- low-pressure Mg3BN3, Gd(Mg) center, site 2b at 0 0 0.25: r2SCAN with HSE06 band edges (remark: 4f levels left out) (+/0) CTL below the CBM 0.07 eV
- tetragonal BaPd4Ga8 in I4/mmm, no. 139: r2SCAN Re εr at 633 nm wavelength -2.8, imaginary relative permittivity (2nk) at 633 nm 26
- Pb0.867Cd0.133S in Fm-3m, random alloy: HSE06 computed energy gap including spin-orbit interaction 0.78 eV, computed band gap bowing parameter 0.67 eV
- Sc2FeZnC in C2/m: PBEsol average DOS within approximately ±0.4 eV of the Fermi level 0.405 states/eV per atom
- rhombohedral Hf2CTe in R3m, no. 160: r2SCAN ωp 3.03 eV, RMS Fermi velocity 6.05 ×10⁵ m/s, ρ0λ product 32.8 ×10⁻¹⁶ Ω m², plasma frequency along the direction where it is lowest 2.59 eV, maximum plasma frequency 3.23 eV, ρ × λ (best axis) 28.8 ×10⁻¹⁶ Ω m²
- BeAl2SiN4 in I-42m: HSE06 a-axis lattice thermal conductivity at 300 K (BTE, HSE06) 107.64 W/(m·K), κph,b (300 K, HSE06 BTE) 107.64 W/(m·K), c-axis lattice thermal conductivity at 300 K from the Boltzmann transport equation with HSE06 126.63 W/(m·K), κ-weighted median phonon MFP (HSE06, BTE, 300 K) 135.8 nm, Tr(κL)/3 of the isotope-pure crystal at 300 K from the phonon Boltzmann equation with HSE06 115.16 W/(m·K), relative contribution of four-phonon processes to the scattering of heat-carrying modes at 300 K, from the Boltzmann transport equation with HSE06 2.4 %
- monoclinic CoZrBr6 in C2/c, no. 15: r2SCAN+U+rVV10 shifted to the HSE06 gap refractive index n in the crystallographic c direction at λ = 589 nm 2.14, refractive index at 589 nm for light polarized along b 2.20, a-axis refractive index at 589 nm 2.21
- SrPtRuO6 in P312: r2SCAN magnitude of the Ru quadrupole coupling constant 22.6 MHz, highest Ru NQR frequency 6.79 MHz, EFG Vzz (O) 7.55 ×10²¹ V/m², EFG asymmetry parameter η at the O site 0.93, magnitude of the O quadrupole coupling constant 4.68 MHz, highest O NQR frequency 1.25 MHz
- hexagonal Ti4NbCN4 in P6_3/mmc, no. 194: anisotropic Eliashberg theory in r2SCAN superconducting transition temperature from anisotropic Eliashberg theory with the r2SCAN functional 7.0 K
- orthorhombic Ba2Pt(OH)8 in Pbca, no. 61: r2SCAN hole mass along the a-axis 4.3 m_0, hole effective mass along b 6.4 m_0, c-axis hole effective mass 14 m_0
- orthorhombic Ag3TaSe2Te2 in Cmm2, no. 35, neutral Vac(Te) center, 32-atom cell: HSE06 computed width of the largest electronic gap close to EF 2.030 eV, computed E_gap (HOMO-LUMO) 2.030 eV
- epsilon-Mg2(PO4)(OH): r2SCAN energy above the convex hull 6 meV atom⁻¹, cohesive energy per atom 5.19 eV/atom, calculated density 2.85 g cm⁻³ [experimental value: Mg2(PO4)(OH) (holtedahlite, P31m): density = 2.94 g/cm³ (measured specific gravity, natural sample)]